First-principles data

With PBE, we obtain for hexagonal Pd2Ge (No. 194) a unit cell volume (Z = 2) of 92.01 Å³.